Computed values

crystal	space group	case	functional	result
C15 LuRh2	Fd-3m	-	optB88-vdW	total magnetic moment per atom 0.00 μ_B/atom
La3Pd4Cu4	Immm	uniaxial strain ∥ [100]: +1.5%, transverse dimensions constant	DFT-r2SCAN	average DOS within approximately ±0.4 eV of the Fermi level 0.427 states/eV per atom; total energy per atom referenced to zero strain 1.985 meV atom⁻¹; uniaxial stress (+ tensile, − compressive) 2.140 GPa